Crystal, Space group, Method, Density of states N(E) averaged over approximately EF ± 0.4 eV [states/eV per atom]
CoRhRu₆Sc₈, Cmmm, DFT (r2SCAN), 0.682
C₃Ge₄PbTa₆, R3m, vdW-DF2, 0.716